First-principles data

Zr₂V₂C₃ (R3m) by PET-OMAD-S (machine-learned potential) => unit cell volume (hexagonal axes) 250.1 Å³, number of formula units Z 3, volume per atom 11.91 Å³
YPdSb₂ (P4/nmm) by DFT-r2SCAN => unit cell volume 188.8 Å³, number of formula units Z 2
beta-Co by DFT-PBE => unit cell volume 43.54 Å³, number of atoms in the cell 4, volume per atom 10.88 Å³
Cu₅GaO₄ (P2₁/c) by DFT-r2SCAN => unit cell volume (Z = 8) 935.2 Å³